{"compound": "Ca2 Cl2 S1", "space_group": "#166", "method": "r²SCAN+rVV10", "magnetic moment [μB per formula unit]": 0.00}
{"compound": "La1 Ni1 O6 Ru1 Sr1", "space_group": "#7", "method": "r²SCAN+U", "magnetic moment [μB/formula unit]": 0.00}
{"compound": "Pd4 Ti3 Zn4", "space_group": "#71", "method": "r2SCAN", "net moment [μB/formula unit]": 0.00}
{"compound": "Ce7 Cu2 O16", "space_group": "#70", "method": "r²SCAN+U", "remark": "the magnetic order is undecided", "net magnetic moment [μB per formula unit]": 0.00}
{"compound": "TaReC2", "space_group": "P-6m2", "method": "r2SCAN", "magnetic moment per formula unit [μB]": 0.00}
{"compound": "bismuth ferrite", "space_group": "#160", "method": "LDA+U", "remark": "other calculations of this phase find no net moment", "net magnetic moment per formula unit [μB]": 5.0}
{"compound": "Au1 Co6 In4 Sn1", "space_group": "#156", "method": "vdW-DF2", "remark": "another spin order may be lower", "magnetic moment [μB/formula unit]": 6.22}
{"compound": "Cu2 Ge1 S2 Te1", "space_group": "#9", "method": "r2SCAN", "net magnetic moment [μB per formula unit]": 0.00}